Simulation summary

## Ni(NH3)2C2O4 [C2/m]
r2SCAN+rVV10 results
bulk modulus: 28 GPa

## Ru₂DyBP [Cmcm], (001) biaxial strain, ε = -1.5%
HSE06 results
volume: 14.5 Å³/atom